Simulation summary

compound  symmetry  system  theory  remark  result
Mo2O11P2  Pnma, no. 62  fluorine substitutional on oxygen (F_O), Wyckoff position 4c at (0.05, 0.25, 0.08)  r2SCAN with HSE06 band edges  -  transition level above valence band (+1/0) 2.77 eV; transition level below conduction band (+1/0) 1.44 eV
pyrite-type tin dioxide  -  sulfur substitutional on oxygen (S_O)  HSE06  further charges may be stable  transition level above valence band (+4/+2) 1.33 eV; transition level below conduction band (+4/+2) 1.24 eV; transition level above valence band (+2/0) 2.22 eV; transition level below conduction band (+2/0) 0.34 eV
orthorhombic BaF2  Pnma  S on F's site, site 4c at 0.47 0.25 0.83  HSE06  further charges may be stable  transition level above valence band (0/-1) 4.32 eV; transition level below conduction band (0/-1) 4.80 eV
HfCu2Te3  C2/m, no. 12  niobium substitutional on hafnium (Nb_Hf)  r2SCAN with HSE06 band edges  -  transition level above valence band (+1/0) 0.16 eV; transition level below conduction band (+1/0) 0.39 eV
KCuS  Pnma  interstitial K  HSE06  -  transition level above valence band (+1/0) 2.73 eV; transition level below conduction band (+1/0) 0.21 eV
BiAl2S4  P4/nnc  Cl on S's site  HSE06  further charges may be stable  transition level above valence band (+1/-1) 2.49 eV; transition level below conduction band (+1/-1) 0.89 eV
alpha-quartz silica  -  oxygen–sulfur complex (O_i–S_O)  PBE0  -  transition level above valence band (+1/0) 2.76 eV; transition level above valence band (0/-2) 5.63 eV
Ag10Si4O13  P-1  Cl on O's site, site 2i at 0.18 0.12 0.22  r2SCAN with HSE06 band edges  further charges may be stable  transition level above valence band (+1/0) 1.58 eV; transition level below conduction band (+1/0) 0.05 eV
Li4Ta3NbO12  R3  O vacancy, site 9b at 0.05 0.34 0.61  DD-RSH-CAM  further charges may be stable  transition level above valence band (+2/+1) 4.85 eV; transition level below conduction band (+2/+1) 1.49 eV; transition level above valence band (+1/0) 5.35 eV
rhombohedral gallium fluoride  -  interstitial copper (Cu_i)  HSE06  further charges may be stable  transition level above valence band (+2/+1) 3.86 eV; transition level below conduction band (+2/+1) 3.89 eV
ZrPO4F  C2/c, no. 15  fluorine-on-oxygen antisite (F_O), frac. coords [0.16, 0.01, 0.41], Wyckoff symbol 8f  HSE06  -  transition level above valence band (+1/-1) 4.58 eV; transition level below conduction band (+1/-1) 1.55 eV
SnZnCu2Se3S  P1, no. 1  magnesium substitutional on copper (Mg_Cu), site 1a: 0 0 0  HSE06  -  transition level above valence band (+1/0) 0.91 eV; transition level below conduction band (+1/0) 0.00 eV
Te  R-3  F on Te's site  HSE06  -  transition level above valence band (+1/-1) 0.18 eV; transition level below conduction band (+1/-1) 0.71 eV
MgGa2SiN4  I-42m  Li on Mg's site  DD-RSH-CAM  further charges may be stable  transition level above valence band (0/-1) 1.43 eV; transition level below conduction band (0/-1) 3.40 eV
Ga3AlN4  Cm  Mg on Ga's site, site 2a at 0.25 0 0.58  r2SCAN with HSE06 band edges  further charges may be stable  transition level above valence band (0/-1) 0.59 eV; transition level below conduction band (0/-1) 3.13 eV
Pb2ZrTiO6  P4mm  Nb on Zr's site  DD-RSH-CAM  further charges may be stable  transition level above valence band (+1/0) 3.19 eV; transition level below conduction band (+1/0) 0.70 eV
anatase titanium dioxide  I41/amd, no. 141  interstitial cobalt (Co_i)  r2SCAN with HSE06 band edges  further charges may be stable  transition level above valence band (+4/+3) 0.79 eV; transition level below conduction band (+4/+3) 2.84 eV; transition level above valence band (+3/+2) 2.11 eV; transition level below conduction band (+3/+2) 1.53 eV; transition level above valence band (+2/+1) 3.01 eV; transition level below conduction band (+2/+1) 0.63 eV
CdCu2GeTe3S  Cm, no. 8  fluorine substitutional on sulfur (F_S)  HSE06  -  transition level above valence band (+1/-1) 0.51 eV; transition level below conduction band (+1/-1) 0.25 eV
SrZnSn(PO4)2  P-1  La on Sr's site  HSE06  further charges may be stable  transition level above valence band (+1/-1) 3.45 eV; transition level below conduction band (+1/-1) 1.07 eV
Y(BH4)3  Fm-3c  Si on B's site  DD-RSH-CAM  -  transition level above valence band (+1/0) 6.31 eV; transition level below conduction band (+1/0) 1.86 eV; transition level above valence band (0/-1) 6.53 eV; transition level below conduction band (0/-1) 1.63 eV
γ-tantalum oxynitride  -  fluorine substitutional on oxygen (F_O), on the 4i (0.14, 0, 0.51) site  DD-RSH-CAM  further charges may be stable  transition level above valence band (+1/0) 3.85 eV; transition level below conduction band (+1/0) 0.01 eV
ordered GeSe0.25S0.75  P-1, no. 2  sulfur-on-germanium antisite (S_Ge), on the 2i (0.24, 0.86, 0.37) site  HSE06  -  transition level above valence band (0/-2) 0.70 eV; transition level below conduction band (0/-2) 0.94 eV
boron oxide-II  -  interstitial copper (Cu_i)  HSE06  further charges may be stable  transition level above valence band (+2/+1) 2.11 eV; transition level below conduction band (+2/+1) 8.53 eV; transition level above valence band (+1/-1) 6.80 eV; transition level below conduction band (+1/-1) 3.84 eV
spurrite (Ca5Si2O11C)  -  silicon interstitial (Si_i)  r2SCAN with HSE06 band edges  further charges may be stable  transition level above valence band (+4/+2) 2.09 eV; transition level below conduction band (+4/+2) 4.31 eV; transition level above valence band (+2/0) 3.67 eV; transition level below conduction band (+2/0) 2.73 eV